First-principles data

According to LDA, cubic ordered AlSb0.25As0.75 in Pm-3m, no. 221 has an electronic density of states near the Fermi level (within about 0.4 eV) of 0.412 states/eV per atom, a Hill-averaged shear modulus GH of 20.90 GPa, a Hill Young's modulus EH of 57.85 GPa, a frequency of the highest optical mode at Γ in the computed cell of 306.5 cm⁻¹, a ν_VRH of 0.384 and a polycrystalline longitudinal sound velocity of 4.737 km s⁻¹.
According to SCAN+rVV10, TaSn2Pt2Se10 in P-3m1 (+0.8% uniaxial strain along [1-100]) has an electronic density of states near the Fermi level (within about 0.4 eV) of 0.198 states/eV per atom.
At the r2SCAN level, the point defect Ga_Sn in hexagonal Ti3Sn (1 in every 6 substituted) shows an electronic density of states near the Fermi level (within about 0.4 eV) of 1.053 states/eV per atom.
According to MS1, TaNb2ReS8 in P-6m2 has an electronic density of states near the Fermi level (within about 0.4 eV) of 0.612 states/eV per atom.
According to r2SCAN, the point defect Ge_Si in tetragonal PuRu2Si2 in I4/mmm, no. 139 (1 in every 10 substituted) has an electronic density of states near the Fermi level (within about 0.4 eV) of 0.818 states/eV per atom, an electron spin polarization in an energy window around EF of 37.05 %, a net spin magnetisation per cell of 26.11 Bohr magnetons and a highest spin moment of any atom of 5.019 Bohr magnetons.
At the r2SCAN level, the point defect Ga_Al (6-fold site) in trigonal Ba7Al13 in P-3m1, no. 164 (1 in every 26 substituted) shows an electronic density of states near the Fermi level (within about 0.4 eV) of 0.432 states/eV per atom.
According to HSE12s, Fe2Pt3Pd7 in C2/m (+3.6% shear strain between [010] and [100]) has an electronic density of states near the Fermi level (within about 0.4 eV) of 0.471 states/eV per atom, an electron spin polarization in an energy window around EF of -51.44 %, a highest spin moment of any atom of 3.992 Bohr magnetons, an E_strain of 4.644 meV atom⁻¹ and a shear stress σs of 2.784 GPa.
According to r2SCAN, tetragonal TiC in I4/mmm, no. 139 has an electronic density of states near the Fermi level (within about 0.4 eV) of 0.138 states/eV per atom and a frequency of the highest optical mode at Γ in the computed cell of 607.0 cm⁻¹.
According to r2SCAN, the point defect H_i^0 in cubic TaMn2Ga in Fm-3m, no. 225 (32-atom simulation cell) (remark: doubtful) has an electronic density of states near the Fermi level (within about 0.4 eV) of 0.552 states/eV per atom, an electron spin polarization in an energy window around EF of -0.76 %, a net spin magnetisation per cell of 39.99 Bohr magnetons and a highest spin moment of any atom of 3.180 Bohr magnetons.
At the HSE12s level, the point defect C_i^0 in orthorhombic Mo4Co3 in Cmmm, no. 65 (28-atom simulation cell) shows an electronic density of states near the Fermi level (within about 0.4 eV) of 0.562 states/eV per atom.
At the LDA level, tetragonal IrAgCu6 in P4/mmm, no. 123 shows an electronic density of states near the Fermi level (within about 0.4 eV) of 0.597 states/eV per atom.
According to PBEsol, KGaOS in Pmm2 has an electronic density of states near the Fermi level (within about 0.4 eV) of 0.091 states/eV per atom.
At the LDA level, triclinic MoVS3Se in P1, no. 1 shows an electronic density of states near the Fermi level (within about 0.4 eV) of 0.568 states/eV per atom.
At the r2SCAN level, orthorhombic ordered BaHf0.5Ti0.5RhP2 in C222, no. 21 shows an electronic density of states near the Fermi level (within about 0.4 eV) of 0.410 states/eV per atom, a frequency of the highest optical mode at Γ in the computed cell of 360.6 cm⁻¹ and a ΔE_mix vs. I-4m2 BaTiRhP2 and I-4m2 BaHfRhP2 of 6.420 meV atom⁻¹.
At the HSE06 level, the point defect v_Al^0 (site 3 of 3) in rhombohedral Sr2CaAl9 in R-3m, no. 166 (48-atom simulation cell) shows an electronic density of states near the Fermi level (within about 0.4 eV) of 0.343 states/eV per atom.
According to HSE06, the point defect Pb_Al in orthorhombic La5Pd2Al in Fmmm, no. 69 (1 in every 4 substituted) has an electronic density of states near the Fermi level (within about 0.4 eV) of 0.867 states/eV per atom.
At the AM05 level, a neutral Sn vacancy (4-fold site) in Ca2Rh4Sn3Sb in P-4m2 (30-atom cell) shows an electronic density of states near the Fermi level (within about 0.4 eV) of 0.543 states/eV per atom.
At the PBEsol level, the point defect v_Fe^0 in tetragonal ScRuFe2C in P4/mmm, no. 123 (30-atom simulation cell) shows an electronic density of states near the Fermi level (within about 0.4 eV) of 0.886 states/eV per atom, an electron spin polarization in an energy window around EF of -32.32 %, a net spin magnetisation per cell of 8.705 Bohr magnetons and a highest spin moment of any atom of 1.272 Bohr magnetons.
At the PBEsol level, the point defect Ba_Ca^0 in rhombohedral ordered Ba0.5Ca0.5 in R-3m, no. 166 (32-atom simulation cell) shows an electronic density of states near the Fermi level (within about 0.4 eV) of 1.475 states/eV per atom.
According to PBEsol, monoclinic ordered Ba0.5Sr0.5Cu3Si in P21/m, no. 11 (m/n superlattice, m = 2, n = 2) has an electronic density of states near the Fermi level (within about 0.4 eV) of 0.436 states/eV per atom.
According to SCAN+rVV10, BaSrO8 in P2/m (1 + 1 superlattice) has an electronic density of states near the Fermi level (within about 0.4 eV) of 1.119 states/eV per atom.
At the EV93 level, the point defect Cd_Al (site 3 of 3) in monoclinic Sc6InAl5 in C2/m, no. 12 (1 in every 10 substituted) shows an electronic density of states near the Fermi level (within about 0.4 eV) of 0.544 states/eV per atom.
According to LDA, the point defect Cd_Mg (site 2 of 6) in orthorhombic Mg4YCu in Cmmm, no. 65 (1 in every 32 substituted) has an electronic density of states near the Fermi level (within about 0.4 eV) of 0.504 states/eV per atom.
According to HSE12s, rhombohedral Y6PO12 in R-3, no. 148 has an electronic density of states near the Fermi level (within about 0.4 eV) of 0.365 states/eV per atom.